Mo5P3 [Pnma, orthorhombic] by r2SCAN+rVV10 → total spin moment 0.00 μB per formula unit
FeVO4 [Cmcm] by DFT (PBE) → magnetic moment per formula unit 0.00 μB
CuSc2Ti [P4/mmm, tetragonal] by DFT (r2SCAN) → magnetic moment 0.00 μB/formula unit
HfTa2Nb5 [R-3m] by DFT (r2SCAN) → net moment 0.00 μB/formula unit
CoO5RuSr [P2_1/c, monoclinic] by r2SCAN+U → net moment m per formula unit 0.00 Bohr magnetons
CaLaRhCo [Amm2] by DFT (PBEsol) (remark: another spin order may be lower) → magnetic moment per formula unit 0.70 μB
Cl3CuNa [P-1, triclinic] by r2SCAN+rVV10 → total magnetic moment per formula unit 0.00 μB
CeCu2Si2 [I4/mmm, tetragonal] by optB88-vdW (remark: in its own antiferromagnetic order) → total spin moment 0.00 μB per formula unit
ErLuV2O8 [I-4] by DD-RSH-CAM (remark: another spin order may be lower) → total magnetic moment 3.0 μB/formula unit
CCrTe [Pmn2_1, orthorhombic] by DFT (PBE) (remark: another spin order may be lower) → net moment m per formula unit 2.18 Bohr magnetons
HfO25V9 [P-1, triclinic] by r2SCAN+U (remark: the magnetic order is undecided) → net moment m per formula unit 1.00 Bohr magnetons
TlFeO2 [Ima2] by DFT (r2SCAN) → total magnetic moment per formula unit 0.00 μB